crystal  symmetry  method  formation energy from exact exchange plus RPA correlation (EXX+RPA) [eV/atom]  RPA atomization energy per atom [eV/atom]
CaGe  Cmcm  the RPA on formation and cohesion (on r2SCAN's orbitals)  -0.65  3.36